{"compound": "SbBr2", "space_group": "C2/m", "method": "r2SCAN+D4", "unit cell volume (Z = 4) [Å³]": 427.6}
{"compound": "SmAu4Sn2", "space_group": "I4/mmm", "method": "r2SCAN meta-GGA", "unit cell volume [Å³]": 301.8, "number of atoms in the cell": 14, "volume per atom [Å³]": 21.56}
{"compound": "palladium diselenide", "space_group": "Pa-3", "method": "DFT (PBEsol)", "cell volume [Å³]": 232.7, "number of atoms in the cell": 12}
{"compound": "TaTiNb16", "space_group": "C2/m", "method": "DFT (PBEsol)", "unit cell volume (Z = 2) [Å³]": 626.9}
{"compound": "FeZrF6", "space_group": "R-3", "method": "r2SCAN+rVV10", "cell volume (hexagonal axes) [Å³]": 331.2, "number of formula units Z": 3, "volume per atom [Å³]": 13.80}
{"compound": "AsMn2SbO6", "space_group": "R3m", "method": "DFT (PBE)", "unit cell volume (hexagonal axes, 30 atoms) [Å³]": 395.9, "volume per atom [Å³]": 13.20}
{"compound": "NpMn2", "space_group": "Fd-3m", "method": "PET-OMat-S (machine-learned potential)", "conventional cell volume [Å³]": 345.1, "number of formula units Z": 8}
{"compound": "La2O3", "space_group": "Pbcn", "method": "DFT-LDA", "cell volume [Å³]": 332.7, "number of formula units Z": 4}
{"compound": "CaGe4O9", "space_group": "C2", "method": "r2SCAN meta-GGA", "conventional cell volume (28 atoms) [Å³]": 339.4, "volume per atom [Å³]": 12.12}
{"compound": "PdAuSb2", "space_group": "P-3m1", "method": "r2SCAN meta-GGA", "unit cell volume (4 atoms) [Å³]": 88.95, "volume per atom [Å³]": 22.24}
{"compound": "vanadium(III) chloride", "space_group": "R-3", "method": "vdW-DF3-opt2", "cell volume (hexagonal axes) [Å³]": 519.4, "number of atoms in the cell": 24, "volume per atom [Å³]": 21.64}
{"compound": "W3MoS8", "space_group": "P-6m2", "method": "r2SCAN meta-GGA", "unit cell volume [Å³]": 228.8, "number of formula units Z": 1}
{"compound": "Zr2Nb2AlGa", "space_group": "Cmcm", "method": "r2SCAN meta-GGA", "volume of the conventional unit cell [Å³]": 460.1, "number of atoms in the cell": 24, "volume per atom [Å³]": 19.17}
{"compound": "BiF3", "space_group": "Pnma", "method": "PET-MAD-S 1.6 (machine-learned potential)", "remark": "doubtful: it relaxed to a cell whose proportions differ from the given one's by over 8%", "volume of the conventional unit cell (Z = 4) [Å³]": 220.2}
{"compound": "scheelite-type calcium molybdate", "space_group": "I41/a", "method": "PET-OMAD-S (machine-learned potential)", "volume of the unit cell [Å³]": 306.2, "number of atoms in the cell": 24}
{"compound": "BaSnB12", "space_group": "Fm-3m", "method": "r2SCAN meta-GGA", "volume of the conventional unit cell (56 atoms) [Å³]": 605.9}
{"compound": "Mn2FeCoAl2", "space_group": "P4mm", "method": "MACE-MPA-0 (machine-learned potential)", "cell volume [Å³]": 71.00, "number of formula units Z": 1}
{"compound": "NaEuPS4", "space_group": "Ama2", "method": "r2SCAN meta-GGA", "volume of the unit cell (28 atoms) [Å³]": 652.7}
{"compound": "Ti3NiSi4", "space_group": "Pm", "method": "PET-MAD-S 1.6 (machine-learned potential)", "unit cell volume (8 atoms) [Å³]": 112.5, "volume per atom [Å³]": 14.07}
{"compound": "Pb4Sn4S4TeSe3", "space_group": "R3m", "method": "DFT (PBE)", "unit cell volume (hexagonal axes) [Å³]": 1379, "number of formula units Z": 3}
{"compound": "monoclinic hafnia", "method": "r2SCAN meta-GGA", "volume of the unit cell (Z = 4) [Å³]": 137.9}
{"compound": "SrPbFeNbO6", "space_group": "F-43m", "method": "OFR2", "remark": "not the ground state", "unit-cell volume (Z = 4) [Å³]": 503.0, "volume per atom [Å³]": 12.58}
{"compound": "sodium orthothioborate", "space_group": "C2/c", "method": "DFT (PBEsol)", "unit cell volume (28 atoms) [Å³]": 568.0, "volume per atom [Å³]": 20.29}
{"compound": "In3AlO6", "space_group": "R-3", "method": "r2SCAN meta-GGA", "unit-cell volume (hexagonal axes) [Å³]": 708.6, "number of atoms in the cell": 60}
{"compound": "Y2CoIr2Au", "space_group": "C2/m", "method": "MACE-MPA-0 (machine-learned potential)", "unit cell volume (Z = 2) [Å³]": 217.6, "volume per atom [Å³]": 18.13}
{"compound": "K7CaY2B15O30", "space_group": "R32", "method": "r2SCAN meta-GGA", "cell volume V (hexagonal axes, Z = 3) [Å³]": 2287}
{"compound": "TiBr3", "space_group": "R-3", "method": "PBE+D3(BJ)", "cell volume V (hexagonal axes, 24 atoms) [Å³]": 636.2, "volume per atom [Å³]": 26.51}
{"compound": "Cu2HgSiS4", "space_group": "I-42m", "method": "PET-MAD-S 1.6 (machine-learned potential)", "conventional cell volume [Å³]": 307.3, "number of formula units Z": 2}
{"compound": "Ti4CoGe3", "space_group": "I4/mcm", "method": "SevenNet-0 (machine-learned potential)", "unit cell volume (Z = 4) [Å³]": 484.9}
{"compound": "HgZn5S4Te2", "space_group": "R3", "method": "vdW-DF-cx", "unit-cell volume (hexagonal axes, Z = 3) [Å³]": 830.3}
{"compound": "CaZn2Ge2", "space_group": "I4/mmm", "method": "r2SCAN meta-GGA", "cell volume V (10 atoms) [Å³]": 191.8, "volume per atom [Å³]": 19.18}
{"compound": "Ti3GaO", "space_group": "Cmcm", "method": "r2SCAN meta-GGA", "unit-cell volume (Z = 4) [Å³]": 268.4, "volume per atom [Å³]": 13.42}